DFT results

ordered Ba0.5Sr0.5AgAs [#164], electron transport by r2SCAN + spin-orbit coupling (remark: The undoped crystal's own electrons and holes change the coefficient by 10 μV/K or more up to 10¹⁹ per cm³ at 600 K and up to 10¹⁹ at 900 K, and the second set's often at heavier doping and lower temperature too. Those values, of which some even have their sign reversed, hang on the gap, and on giving electrons and holes the same relaxation time. r2SCAN usually makes a gap too narrow. HSE06 gives these bands a gap of 0.52 eV) => S (600 K, doping 1e+18 cm⁻³) -160 μV K⁻¹, S (600 K, doping 1e+19 cm⁻³) -369 μV K⁻¹, S (600 K, doping 1e+20 cm⁻³) -241 μV K⁻¹, S (600 K, doping 1e+21 cm⁻³) -98 μV K⁻¹
K2PbP4O12 [#82], p-type transport by r2SCAN + spin-orbit coupling => S (600 K, doping 1e+18 cm⁻³) 666 μV K⁻¹, S (600 K, doping 1e+19 cm⁻³) 468 μV K⁻¹, S (600 K, doping 1e+20 cm⁻³) 275 μV K⁻¹, S (600 K, doping 1e+21 cm⁻³) 110 μV K⁻¹
marcasite-type RuAs2, electron transport by HSE06 + spin-orbit coupling => S (600 K, doping 1e+18 cm⁻³) -598 μV K⁻¹, S (600 K, doping 1e+19 cm⁻³) -400 μV K⁻¹, S (600 K, doping 1e+20 cm⁻³) -210 μV K⁻¹, S (600 K, doping 1e+21 cm⁻³) -75 μV K⁻¹
Ba2SrO3 [#71], electron transport by r2SCAN + spin-orbit coupling => S (600 K, doping 1e+18 cm⁻³) -589 μV K⁻¹, S (600 K, doping 1e+19 cm⁻³) -392 μV K⁻¹, S (600 K, doping 1e+20 cm⁻³) -210 μV K⁻¹, S (600 K, doping 1e+21 cm⁻³) -68 μV K⁻¹
PbSnTe2 [#160], electron transport by HSE06 + spin-orbit coupling => S (600 K, doping 1e+18 cm⁻³) -65 μV K⁻¹, S (600 K, doping 1e+19 cm⁻³) -197 μV K⁻¹, S (600 K, doping 1e+20 cm⁻³) -172 μV K⁻¹, S (600 K, doping 1e+21 cm⁻³) -56 μV K⁻¹
BaAg2Se2 [#164], p-type transport by HSE06 + spin-orbit coupling => S (600 K, doping 1e+18 cm⁻³) 584 μV K⁻¹, S (600 K, doping 1e+19 cm⁻³) 390 μV K⁻¹, S (600 K, doping 1e+20 cm⁻³) 219 μV K⁻¹, S (600 K, doping 1e+21 cm⁻³) 102 μV K⁻¹
SnGe2Si [I-42d], electrons by r2SCAN + spin-orbit coupling (remark: The undoped crystal's own electrons and holes change the coefficient by 10 μV/K or more up to 10¹⁸ per cm³ at 600 K and up to 10¹⁹ at 900 K, and the second set's often at heavier doping and lower temperature too. Those values hang on the gap, and on giving electrons and holes the same relaxation time. r2SCAN usually makes a gap too narrow. HSE06 gives these bands a gap of 0.92 eV) => S (600 K, doping 1e+18 cm⁻³) -563 μV K⁻¹, S (600 K, doping 1e+19 cm⁻³) -381 μV K⁻¹, S (600 K, doping 1e+20 cm⁻³) -199 μV K⁻¹, S (600 K, doping 1e+21 cm⁻³) -78 μV K⁻¹
GeSbS [#52], electron transport by r2SCAN + spin-orbit coupling => S (600 K, doping 1e+18 cm⁻³) -642 μV K⁻¹, S (600 K, doping 1e+19 cm⁻³) -444 μV K⁻¹, S (600 K, doping 1e+20 cm⁻³) -253 μV K⁻¹, S (600 K, doping 1e+21 cm⁻³) -91 μV K⁻¹
Sn2P2S6 [#148], p-type transport by r2SCAN + spin-orbit coupling => S (600 K, doping 1e+18 cm⁻³) 704 μV K⁻¹, S (600 K, doping 1e+19 cm⁻³) 506 μV K⁻¹, S (600 K, doping 1e+20 cm⁻³) 309 μV K⁻¹, S (600 K, doping 1e+21 cm⁻³) 125 μV K⁻¹
Sb4Se3 [#166], electron transport by HSE06 + spin-orbit coupling => S (600 K, doping 1e+18 cm⁻³) 35 μV K⁻¹, S (600 K, doping 1e+19 cm⁻³) 36 μV K⁻¹, S (600 K, doping 1e+20 cm⁻³) 32 μV K⁻¹, S (600 K, doping 1e+21 cm⁻³) -63 μV K⁻¹
K2SrBe2F8 [R-3m], electrons by r2SCAN + spin-orbit coupling => S (600 K, doping 1e+18 cm⁻³) -511 μV K⁻¹, S (600 K, doping 1e+19 cm⁻³) -315 μV K⁻¹, S (600 K, doping 1e+20 cm⁻³) -137 μV K⁻¹
SrCa(CO3)2 [Pmc21], electrons by r2SCAN + spin-orbit coupling => S (600 K, doping 1e+18 cm⁻³) -630 μV K⁻¹, S (600 K, doping 1e+19 cm⁻³) -432 μV K⁻¹, S (600 K, doping 1e+20 cm⁻³) -244 μV K⁻¹, S (600 K, doping 1e+21 cm⁻³) -102 μV K⁻¹
Ba2YScS5 [#36], electron transport by r2SCAN + spin-orbit coupling => S (600 K, doping 1e+18 cm⁻³) -524 μV K⁻¹, S (600 K, doping 1e+19 cm⁻³) -328 μV K⁻¹, S (600 K, doping 1e+20 cm⁻³) -151 μV K⁻¹
NH4BPO4F [#198], p-type transport by HSE06 + spin-orbit coupling (remark: The holes are so heavy that they may hop rather than move in bands, which the calculation assumes) => S (600 K, doping 1e+18 cm⁻³) 844 μV K⁻¹, S (600 K, doping 1e+19 cm⁻³) 646 μV K⁻¹, S (600 K, doping 1e+20 cm⁻³) 447 μV K⁻¹, S (600 K, doping 1e+21 cm⁻³) 246 μV K⁻¹
SrBi6O4(PO4)4 [#2], electron transport by r2SCAN + spin-orbit coupling => S (600 K, doping 1e+18 cm⁻³) -732 μV K⁻¹, S (600 K, doping 1e+19 cm⁻³) -533 μV K⁻¹, S (600 K, doping 1e+20 cm⁻³) -335 μV K⁻¹, S (600 K, doping 1e+21 cm⁻³) -134 μV K⁻¹
In4P6N12S [#8], electron transport by r2SCAN + spin-orbit coupling (remark: The undoped crystal's own electrons and holes change the coefficient by 10 μV/K or more up to 10¹⁹ per cm³ at 900 K, and the second set's often at heavier doping and lower temperature too. Those values hang on the gap, and on giving electrons and holes the same relaxation time. r2SCAN usually makes a gap too narrow. HSE06 gives these bands a gap of 1.52 eV) => S (600 K, doping 1e+18 cm⁻³) -664 μV K⁻¹, S (600 K, doping 1e+19 cm⁻³) -466 μV K⁻¹, S (600 K, doping 1e+20 cm⁻³) -276 μV K⁻¹, S (600 K, doping 1e+21 cm⁻³) -117 μV K⁻¹
Ca2MgBi2 [#36], electron transport by HSE06 + spin-orbit coupling => S (600 K, doping 1e+18 cm⁻³) -87 μV K⁻¹, S (600 K, doping 1e+19 cm⁻³) -251 μV K⁻¹, S (600 K, doping 1e+20 cm⁻³) -105 μV K⁻¹
Cs2PtH4 [P42/mnm], electrons by HSE06 + spin-orbit coupling => S (600 K, doping 1e+18 cm⁻³) -773 μV K⁻¹, S (600 K, doping 1e+19 cm⁻³) -575 μV K⁻¹, S (600 K, doping 1e+20 cm⁻³) -376 μV K⁻¹, S (600 K, doping 1e+21 cm⁻³) -181 μV K⁻¹
MoCr2Si6 [C222], holes by HSE06 + spin-orbit coupling => S (600 K, doping 1e+18 cm⁻³) 644 μV K⁻¹, S (600 K, doping 1e+19 cm⁻³) 446 μV K⁻¹, S (600 K, doping 1e+20 cm⁻³) 256 μV K⁻¹, S (600 K, doping 1e+21 cm⁻³) 116 μV K⁻¹
CdBeTe2 [#8], p-type transport by HSE06 + spin-orbit coupling => S (600 K, doping 1e+18 cm⁻³) 494 μV K⁻¹, S (600 K, doping 1e+19 cm⁻³) 302 μV K⁻¹, S (600 K, doping 1e+20 cm⁻³) 147 μV K⁻¹, S (600 K, doping 1e+21 cm⁻³) 61 μV K⁻¹
vacancy-ordered double perovskite Cs2PtBr6, electron transport by HSE06 + spin-orbit coupling => S (600 K, doping 1e+18 cm⁻³) -600 μV K⁻¹, S (600 K, doping 1e+19 cm⁻³) -402 μV K⁻¹, S (600 K, doping 1e+20 cm⁻³) -212 μV K⁻¹, S (600 K, doping 1e+21 cm⁻³) -64 μV K⁻¹
NaZn4As3 [#166], p-type transport by r2SCAN + spin-orbit coupling (remark: The undoped crystal's own electrons and holes change the coefficient by 10 μV/K or more up to 10¹⁹ per cm³ at 600 K and up to 10²⁰ at 900 K, and the second set's often at heavier doping and lower temperature too. Those values, of which some even have their sign reversed, hang on the gap, and on giving electrons and holes the same relaxation time. r2SCAN usually makes a gap too narrow. HSE06 gives these bands a gap of 0.66 eV) => S (600 K, doping 1e+18 cm⁻³) -131 μV K⁻¹, S (600 K, doping 1e+19 cm⁻³) 214 μV K⁻¹, S (600 K, doping 1e+20 cm⁻³) 163 μV K⁻¹, S (600 K, doping 1e+21 cm⁻³) 55 μV K⁻¹
Ca2MgAs2 [#36], electron transport by HSE06 + spin-orbit coupling => S (600 K, doping 1e+18 cm⁻³) -493 μV K⁻¹, S (600 K, doping 1e+19 cm⁻³) -297 μV K⁻¹, S (600 K, doping 1e+20 cm⁻³) -126 μV K⁻¹, S (600 K, doping 1e+21 cm⁻³) -57 μV K⁻¹
orthorhombic MgSnN2, p-type transport by r2SCAN + spin-orbit coupling => S (600 K, doping 1e+18 cm⁻³) 687 μV K⁻¹, S (600 K, doping 1e+19 cm⁻³) 489 μV K⁻¹, S (600 K, doping 1e+20 cm⁻³) 300 μV K⁻¹, S (600 K, doping 1e+21 cm⁻³) 152 μV K⁻¹
Sr2CaTe3 [P-3m1], holes by r2SCAN + spin-orbit coupling => S (600 K, doping 1e+18 cm⁻³) 550 μV K⁻¹, S (600 K, doping 1e+19 cm⁻³) 354 μV K⁻¹, S (600 K, doping 1e+20 cm⁻³) 169 μV K⁻¹
Ag2BeSiTe4 [I-4], electrons by r2SCAN + spin-orbit coupling => S (600 K, doping 1e+18 cm⁻³) -529 μV K⁻¹, S (600 K, doping 1e+19 cm⁻³) -334 μV K⁻¹, S (600 K, doping 1e+20 cm⁻³) -162 μV K⁻¹, S (600 K, doping 1e+21 cm⁻³) -70 μV K⁻¹
ZnAl2Se2S2 [C2], electrons by r2SCAN + spin-orbit coupling => S (600 K, doping 1e+18 cm⁻³) -450 μV K⁻¹, S (600 K, doping 1e+19 cm⁻³) -259 μV K⁻¹, S (600 K, doping 1e+20 cm⁻³) -124 μV K⁻¹
CuScS2 [#156], p-type transport by r2SCAN + spin-orbit coupling (remark: The undoped crystal's own electrons and holes change the coefficient by 10 μV/K or more up to 10¹⁸ per cm³ at 900 K, and the second set's often at heavier doping and lower temperature too. Those values hang on the gap, and on giving electrons and holes the same relaxation time. r2SCAN usually makes a gap too narrow. HSE06 gives these bands a gap of 1.89 eV) => S (600 K, doping 1e+18 cm⁻³) 669 μV K⁻¹, S (600 K, doping 1e+19 cm⁻³) 472 μV K⁻¹, S (600 K, doping 1e+20 cm⁻³) 280 μV K⁻¹, S (600 K, doping 1e+21 cm⁻³) 118 μV K⁻¹
Ba2CaP2 [#14], p-type transport by r2SCAN + spin-orbit coupling => S (600 K, doping 1e+18 cm⁻³) 739 μV K⁻¹, S (600 K, doping 1e+19 cm⁻³) 541 μV K⁻¹, S (600 K, doping 1e+20 cm⁻³) 343 μV K⁻¹, S (600 K, doping 1e+21 cm⁻³) 146 μV K⁻¹
InS [P-6m2], electrons by HSE06 + spin-orbit coupling => S (600 K, doping 1e+18 cm⁻³) -370 μV K⁻¹, S (600 K, doping 1e+19 cm⁻³) -184 μV K⁻¹, S (600 K, doping 1e+20 cm⁻³) -64 μV K⁻¹
ordered GeTe0.5Se0.5 [#160], electron transport by r2SCAN + spin-orbit coupling (remark: The undoped crystal's own electrons and holes change the coefficient by 10 μV/K or more up to 10¹⁸ per cm³ at 300 K, up to 10¹⁹ at 600 K and up to 10²⁰ at 900 K, and the second set's often at heavier doping and lower temperature too. Those values hang on the gap, and on giving electrons and holes the same relaxation time. r2SCAN usually makes a gap too narrow. HSE06 gives these bands a gap of 0.30 eV) => S (600 K, doping 1e+18 cm⁻³) -101 μV K⁻¹, S (600 K, doping 1e+19 cm⁻³) -184 μV K⁻¹, S (600 K, doping 1e+20 cm⁻³) -181 μV K⁻¹, S (600 K, doping 1e+21 cm⁻³) -64 μV K⁻¹
BiTeSe [#12], electron transport by HSE06 + spin-orbit coupling => S (600 K, doping 1e+18 cm⁻³) 23 μV K⁻¹, S (600 K, doping 1e+19 cm⁻³) -80 μV K⁻¹, S (600 K, doping 1e+20 cm⁻³) -149 μV K⁻¹